Simulation summary

CaY2Ag2Al7 (R-3m) was studied in r2SCAN, where its width of the photon-energy range with hyperbolic dispersion equals 0.00 eV and its mean imaginary part of the interband dielectric function from 800 to 2500 nm equals 29. PtS₂ (0001) deposited on GaS (0001) was studied in r2SCAN+rVV10, where its interfacial work of separation equals 0.31 J m⁻², its shortest nearest-neighbour distance across the interface equals 3.57 Å and its interface dipole Δ equals 0.21 eV.